DFT results

- AlGaAs2 (100) [zincblende (110)] with a Nb4O5 (100) overlayer: r²SCAN+rVV10 minimum distance across the interface d_min 1.76 angstrom, interface dipole barrier -0.80 eV
- ZnAg2GeSe4 (space group I-4, #82): r2SCAN ab-plane effective electron mass 0.11 m_0, electron effective mass along c 0.098 m_0
- intermetallic TiIrCuGa (space group F-43m, #216): r2SCAN ⟨q_Bader⟩(Ti) 1.49 e, ⟨q_Bader⟩(Ir) -1.69 e, ⟨q_Bader⟩(Cu) -0.16 e, ⟨q_Bader⟩(Ga) 0.37 e
- hafnium indium nitride (Hf3InN) (space group Cmcm, #63): r2SCAN shortest Hf–N bond length 2.22 angstrom, shortest Hf–In bond length 2.98 angstrom
- intermetallic MnFe4Ni (space group Amm2, #38): HSE06 calculated E_gap 0.00 eV
- Na2GaMoF8 (space group Cmmm): r²SCAN+U energy above hull (E_hull) 25 meV/atom, mass density 3.81 g/cc
- barium tantalum oxide (Ba4Ta2O9) (space group P6_3/m, #176), point defect Co_i: r2SCAN binding energy (BE) of one additional Co atom -3.09 eV, volume change on inserting one Co atom 4.1 Å^3, change in total magnetic moment of the cell on adding one Co atom 1 μ_B
- intermetallic La12Ni5Sn (space group Immm, #71): r2SCAN resistivity × MFP, worst axis 31.0 ×10⁻¹⁶ Ω m²